First-principles data

tetragonal LaGaSi (I4_1md) / DFT (r2SCAN) / average interband contribution to Im(ε) in the 800–2500 nm range: 35
orthorhombic Hf2Ir5Sn (Pbam) / DFT (r2SCAN) / average interband contribution to Im(ε) in the 800–2500 nm range: 25